TiNbIn [P63/mmc]
functional: r²SCAN
reflectance (450 nm): 51 %
reflectance (550 nm): 58 %
reflectance (633 nm): 57 %
reflectance (650 nm): 57 %

RbInS₂ [I4/mcm], at 300 K
functional: r2SCAN+rVV10
median speed (heat carriers along the best direction): 2.2 km/s
median lifetime (heat carriers along the best direction): 9.9 ps

La₆PtGa₂ [P6̄2m]
functional: r²SCAN
interband ε2 (3 eV): 8.2
interband ε2 (5 eV): 6.4

SrBi₂S₆ [P3̄1m], +2% uniaxial strain along [1-100]
functional: GGA-PBEsol
lowest optical phonon at the zone centre (negative if imaginary): -27.93 cm⁻¹

MgTi₃Zn₄ [Pmmm]
functional: r²SCAN
net magnetic moment: 0.00 μB per atom

Cs2NaErCl6 [Fm-3m], Ho on Na's site
functional: r2SCAN+rVV10 with HSE06 band edges
remark: 4f levels left out
transition level above valence band (+2/+1): 4.96 eV
transition level below conduction band (+2/+1): 1.76 eV
transition level above valence band (+1/0): 5.73 eV
transition level below conduction band (+1/0): 0.99 eV
transition level above valence band (0/-1): 6.24 eV
transition level below conduction band (0/-1): 0.47 eV

sodium hydrogen fluoride (NaHF₂) [R3̄m]
functional: r²SCAN
mean on site force constant (Na): 65 N/m
mean on site force constant (H): 104 N/m
mean on site force constant (F): 136 N/m

Sc₃Au₂Zn₂In₂ [Cm], on the lattice of Sc3Au2Al2Zn2
functional: r²SCAN
bulk modulus: 132 GPa

Li₅Pt₂Ge₄ [P3̄m1]
functional: r²SCAN
volume: 15.3 Å³ per atom

IrPS [P2₁3]
functional: r²SCAN
shear modulus: 139 GPa
Young's modulus: 341 GPa
Poisson ratio: 0.22
density: 9.31 g/cm³
hydrostatic bulk modulus: 204 GPa
universal anisotropy index: 0.34
experiment: IrPS (pyrite type): density 9.4 g/cm³ (298 K, X-ray density)

La₂Sc₄Bi₂S [Cm]
functional: r²SCAN
volume: 27.2 Å³ per atom

SrCaO2 [R-3m], -4.5% biaxial strain in the (11-20) plane
functional: r²SCAN
lowest optical phonon at the zone centre (negative if imaginary): 150.4 cm⁻¹
mean lattice thermal conductivity at 300 K: 12.37 W/(m K)
lattice thermal conductivity across the c axis at 300 K: 12.39 W/(m K)
lattice thermal conductivity along the c axis at 300 K: 12.32 W/(m K)
mean lattice thermal conductivity at 300 K with a single isotope of each element: 12.49 W/(m K)

LiZrRhSi [F4̄3m]
functional: DFT-LDA
remark: without LO-TO splitting
highest zone-center phonon frequency: 437 cm⁻¹

Gd₃NbO₇ [Pc]
functional: r²SCAN
field gradient Vzz (Nb): -13.4 ×10²¹ V/m²
field gradient's asymmetry (Nb): 0.45
quadrupole coupling size (Nb): 103 MHz
highest NQR line (Nb): 16.9 MHz

V₂Co₂Pt [P4/mbm]
functional: r²SCAN
absorption of a small sphere in water (400 to 700 nm): 6.2 μm²/μm³
absorption of a small sphere in water (700 to 1350 nm): 2.6 μm²/μm³

MgZn₄Al [F4̄3m]
functional: r²SCAN
states at the Fermi level per eV per atom of its element (Zn 3d): 0.012
states at the Fermi level per eV per atom of its element (Al 3p): 0.29